Computed values

Nb on Si(110) was studied in r2SCAN, where its interfacial energy γ equals -0.142 J m-2.

Ba deposited on GaN (000-1) was studied in r2SCAN, where its interfacial energy γ equals 0.98 J m-2.

OsB2 deposited on 6H-SiC (000-1) was studied in r2SCAN, where its interfacial energy γ equals 1.76 J m-2.

Within r2SCAN, GdSi on ZnSe(110) is found to have an interfacial energy γ of -1.62 J m-2.

Lu5Si3 deposited on Si (100), with Se segregated at the interface was studied in r2SCAN, where its interfacial energy γ equals 0.56 J m-2.

Within r2SCAN, ScPd2Ga deposited on Si (100) is found to have an interfacial energy γ of 0.28 J m-2.

Within r2SCAN, ScSb deposited on Si (110) is found to have an interfacial energy γ of 1.13 J m-2.

MoP deposited on SiGe (110) was studied in r2SCAN, where its interfacial energy γ equals 1.34 J m-2.

Ca deposited on CdS (0001) was studied in r2SCAN, where its interfacial energy γ equals -5.09 J m-2.

Cr3Ga deposited on InAs (110) was studied in r2SCAN, where its interfacial energy γ equals 1.44 J m-2.

Within r2SCAN, TaIr deposited on AlGaN2 (0001) is found to have an interfacial energy γ of 1.72 J m-2.

V3B2 deposited on H-terminated diamond (100) was studied in r2SCAN, where its interfacial energy γ equals 3.94 J m-2.